Calculated properties

- Sc6AlP2Se3 (No. 12): r²SCAN interband ε2 (0.5 eV) 29, interband ε2 (0.75 eV) 19, interband ε2 (1 eV) 18, interband ε2 (1.25 eV) 16, interband ε2 (1.5 eV) 13, interband ε2 (2 eV) 9.5